First-principles data

compound  symmetry  theory  result
rhombohedral AgAuZn6  R-3  r2SCAN  unit-cell volume (hexagonal axes, Z = 3) 362.9 Å³
monoclinic bismuth oxysulphide (Bi2O2S)  C2/c  SevenNet-l3i5 (machine-learned potential)  unit-cell volume (Z = 4) 384.7 Å³
orthorhombic Ir3RuO8  Immm  vdW-DF3-opt2  unit-cell volume (24 atoms) 256.5 Å³
monoclinic Lu2WO6  P2/c  HSE06  unit-cell volume (Z = 4) 431.3 Å³
tetragonal V3Ta2WC6  P4mm  PBEsol  unit-cell volume (12 atoms) 118.5 Å³
trigonal Ba2PbS3  P-3m1  PBEsol  unit-cell volume (Z = 1) 177.9 Å³; volume per atom 29.65 Å³
hexagonal HfIrGe  P-6m2  HISS+SOC  unit-cell volume (Z = 1) 48.65 Å³
ScInN2  Pmmn  PBEsol  unit-cell volume (8 atoms) 95.12 Å³
tetragonal Sc6Cu4AlIn  I4/mmm  PET-OMat-S (machine-learned potential)  unit-cell volume 444.3 Å³; number of formula units Z 2
monoclinic HgSbTeI  Cm  PET-OMat-S (machine-learned potential)  unit-cell volume (Z = 2) 309.1 Å³
orthorhombic caesium thiocyanate (CsSCN)  Pnma  PBE0  unit-cell volume (16 atoms) 448.0 Å³; volume per atom 28.00 Å³
cubic titanium(IV) oxide (TiO2)  Fd-3m  r²SCAN+rVV10  unit-cell volume 581.3 Å³; number of formula units Z 16; volume per atom 12.11 Å³
triclinic Mn2CrSbS6  P1  r²SCAN+rVV10  unit-cell volume (Z = 6) 1223 Å³
monoclinic Fe6GaAl5  C2/m  r2SCAN  unit-cell volume (24 atoms) 305.5 Å³
orthorhombic Th3Co3SnPb2  Amm2  PET-OMat-S (machine-learned potential)  unit-cell volume 395.6 Å³; number of atoms in the cell 18
tetragonal ordered Ta0.75Nb0.25Cr2  P-4m2  PBEsol  unit-cell volume 161.4 Å³; number of atoms in the cell 12; volume per atom 13.45 Å³